Computed values

According to DFT-PBEsol, the (001) surface of Cr2ZrS4 in C2/m (5.4 Å film) has a surface energy of 0.4 J/m2.

At the DFT-HSE06 level, ErWB4 in Pbam (temperature: 300) shows a phonon thermal conductivity along c at room temperature from Boltzmann transport calculations with the HSE06 hybrid functional of 46.31 W m⁻¹ K⁻¹.